hybrid DFT (HSE06) gives the point defect Cu_Mg in cubic MgTe (space group F-43m, no. 216) a (-/0) thermodynamic transition level above the valence band edge of 0.91 eV and a (-/0) thermodynamic transition level below the conduction band edge of 2.42 eV. hybrid DFT (HSE06) predicts that the P_N-Be_Ga complex in wurtzite GaN (space group P6_3mc, no. 186) (remark: Be_Ga–P_N(+5) can rearrange into a lower defect; Be_Ga–P_N(+5) has rearranged away from the named sites; Be_Ga–P_N(+5) may not be converged; Be_Ga–P_N can rearrange into a lower defect) has a (+/5+) thermodynamic transition level above the valence band edge of 0.38 eV and a (+/5+) thermodynamic transition level below the conduction band edge of 2.82 eV. hybrid DFT (HSE06) gives the point defect W_Ta in beta-Li3TaO4 a (3-/2-) thermodynamic transition level above the valence band edge of 5.52 eV and a (3-/2-) thermodynamic transition level below the conduction band edge of 0.70 eV. r2SCAN with HSE06 band edges gives the point defect N_i in w-AlN a (-/0) thermodynamic transition level above the valence band edge of 2.81 eV, a (-/0) thermodynamic transition level below the conduction band edge of 2.79 eV, a (3-/-) thermodynamic transition level above the valence band edge of 5.10 eV and a (3-/-) thermodynamic transition level below the conduction band edge of 0.50 eV. hybrid DFT (HSE06) predicts that Al on Ti's site in Pb4ZrTi3O12 (space group I4mm) (site 4b at 0 0.5 0.27) (remark: further charges may be stable) has a (-/+) thermodynamic transition level above the valence band edge of 0.20 eV and a (-/+) thermodynamic transition level below the conduction band edge of 3.13 eV. hybrid DFT (HSE06) predicts that the point defect S_F in orthorhombic Mg2(BO3)F (space group Pnma, no. 62) (remark: further charges may be stable) has a (+/3+) thermodynamic transition level above the valence band edge of 1.09 eV, a (+/3+) thermodynamic transition level below the conduction band edge of 5.45 eV, a (0/+) thermodynamic transition level above the valence band edge of 2.09 eV, a (0/+) thermodynamic transition level below the conduction band edge of 4.45 eV, a (-/0) thermodynamic transition level above the valence band edge of 2.35 eV and a (-/0) thermodynamic transition level below the conduction band edge of 4.19 eV. r2SCAN with HSE06 band edges predicts that Sr on Zn's site in SrZn2(AsO4)2 (space group P21/c) (site 4e at 0.43 0.07 0.72) (remark: further charges may be stable) has a (0/+) thermodynamic transition level above the valence band edge of 1.16 eV and a (0/+) thermodynamic transition level below the conduction band edge of 3.92 eV. hybrid DFT (HSE06) predicts that C on Sb's site in YPtSb (space group F-43m) has a (-/0) thermodynamic transition level above the valence band edge of 0.01 eV and a (-/0) thermodynamic transition level below the conduction band edge of 0.78 eV. hybrid DFT (HSE06) predicts that the point defect V_Ti in monoclinic Ti2RhIrAs2 (space group Pm, no. 6) (site 1a at 0 0 0) (remark: further charges may be stable) has a (+/2+) thermodynamic transition level above the valence band edge of 0.38 eV, a (+/2+) thermodynamic transition level below the conduction band edge of 1.34 eV, a (0/+) thermodynamic transition level above the valence band edge of 0.47 eV, a (0/+) thermodynamic transition level below the conduction band edge of 1.25 eV, a (-/0) thermodynamic transition level above the valence band edge of 0.53 eV and a (-/0) thermodynamic transition level below the conduction band edge of 1.20 eV. DFT (r2SCAN) predicts that Al on Hf's site next to Sr on Hf's site in HfZrO4 (space group Pc) (an ordered alloy) (remark: the host may rearrange around Al_Hf–Sr_Hf(0); the host may rearrange around Al_Hf–Sr_Hf(-1)) has a (-/0) thermodynamic transition level above the valence band edge of 0.15 eV. hybrid DFT (HSE06) gives interstitial W in W7MoSe16 (space group P-6m2) a (2-/-) thermodynamic transition level above the valence band edge of 1.27 eV and a (2-/-) thermodynamic transition level below the conduction band edge of 0.21 eV. hybrid DFT (HSE06) predicts that F on O's site in Sb2(SO4)3 (space group P21/c) (site 4e at 0.09 0.55 0.24) has a (-/+) thermodynamic transition level above the valence band edge of 2.82 eV and a (-/+) thermodynamic transition level below the conduction band edge of 2.76 eV. PBE0 predicts that the Ti_Hf-Ba_Hf complex in monoclinic HfO2 (space group P2_1/c, no. 14) (remark: the host may rearrange around Ba_Hf–Ti_Hf(0)) has a (2-/0) thermodynamic transition level above the valence band edge of 2.09 eV. hybrid DFT (HSE06) gives Li on Ca's site in Ca2Hf7O16 (space group R-3) a (+/2+) thermodynamic transition level above the valence band edge of 0.90 eV, a (+/2+) thermodynamic transition level below the conduction band edge of 5.07 eV, a (-/+) thermodynamic transition level above the valence band edge of 1.21 eV and a (-/+) thermodynamic transition level below the conduction band edge of 4.76 eV. hybrid DFT (HSE06) predicts that the point defect Pr_Sr in monoclinic Sr2In2O5 (space group C2/m, no. 12) (remark: 4f levels left out) has a (0/+) thermodynamic transition level above the valence band edge of 3.01 eV and a (0/+) thermodynamic transition level below the conduction band edge of 0.02 eV. hybrid DFT (HSE06) gives the point defect V_Sr in orthorhombic SrAg2SiS4 (space group I222, no. 23) a (-/0) thermodynamic transition level above the valence band edge of 0.04 eV, a (-/0) thermodynamic transition level below the conduction band edge of 1.67 eV, a (2-/-) thermodynamic transition level above the valence band edge of 0.16 eV and a (2-/-) thermodynamic transition level below the conduction band edge of 1.55 eV.